Task: estimate the DFT-HSE06 result for At₂HLa [P6₃/mmc].
Answer: calculated smallest direct band-gap energy Eg,dir 3.55 eV, calculated electronic band gap Eg with SOC included 2.80 eV and calculated lowest direct energy gap with spin–orbit effects 2.82 eV